First-principles data

We ran r2SCAN+U shifted to the HSE06 gap on InGa2MoO6 [C2/c] and found that its long-wavelength index of refraction is 2.02, its high-frequency dielectric constant ε_∞ is 4.07, its index of refraction at 589 nm is 2.09, its long-wavelength refractive-index anisotropy is 0.080, its birefringence at a wavelength of 589 nm is 0.088 and its direct-transition absorption onset at α = 1 × 10⁴ cm⁻¹ is 2.88 eV. We ran HSE06 with spin–orbit coupling on CdZnGe2As4 [I-4] and found that its ratio of electrical conductivity to relaxation time at 600 K without doping is 0.0034 ×10¹⁸ per Ω m s and its ratio of electrical conductivity to relaxation time at 900 K without doping is 0.059 ×10¹⁸ per Ω m s. We ran GGA-PBEsol on MgSrAsCl [R3m, #160] and found that its wavenumber of the lowest-lying optical phonon at the Brillouin zone centre (negative if imaginary) is 94.19 cm^-1, its mean electronic dielectric constant ε_∞ is 5.978 and its long-wavelength index of refraction (isotropic average) is 2.445. When C8H16CuN8Ni [P-1, #2] is calculated with r2SCAN+rVV10, the valence band effective density of states N_v at 300 K is 1e+21 cm^-3, the separation of the two highest valence bands in the VBM spin channel is 0.77 eV and the energy offset to the valence-band maximum of the other spin channel is 0.42 eV. When BiSrRbCl6 [P-31c, #163] is calculated with r2SCAN+rVV10, the V/N is 34.5 A^3/atom. We ran r²SCAN on Co2TbGe2 [I4/mmm, #139] and found that its cobalt electric field gradient (V_zz) is 2.28 ×10²¹ V/m², its (V_xx − V_yy)/V_zz at the Co site is 0.93, its abs(C_Q) for Co is 23.2 MHz, its highest nuclear quadrupole resonance frequency of cobalt is 4.50 MHz, its germanium electric field gradient (V_zz) is 8.12 ×10²¹ V/m² and its (V_xx − V_yy)/V_zz at the Ge site is 0.07. When full-Heusler GaHfCo2 is calculated with r²SCAN, the Co 3d partial density of states at the Fermi level per eV per Co atom is 0.25, the Hf 5d partial density of states at the Fermi level per eV per Hf atom is 0.21, the Ga 4s partial density of states at the Fermi level per eV per Ga atom is 0.008 and the Ga 4p partial density of states at the Fermi level per eV per Ga atom is 0.15. When electrons in ErAgPb [P-62m] is calculated with r2SCAN with spin–orbit coupling (remark: The undoped crystal's own electrons and holes change the coefficient by 10 μV/K or more up to 10²⁰ per cm³ at 300 K, up to 10²¹ at 600 K and up to 10²¹ at 900 K, and the second set's often at heavier doping and lower temperature too. Those values hang on the overlap, and on giving electrons and holes the same relaxation time. r2SCAN can close a real gap. In the DFT code and without spin-orbit coupling, HSE06 gives these bands no gap), the 300 K Seebeck coefficient when doped to 1e+18 carriers per cubic centimeter is -14 uV/K, the 300 K Seebeck coefficient when doped to 1e+19 carriers per cubic centimeter is -14 uV/K, the 300 K Seebeck coefficient when doped to 1e+20 carriers per cubic centimeter is -14 uV/K and the 300 K Seebeck coefficient when doped to 1e+21 carriers per cubic centimeter is -9 uV/K.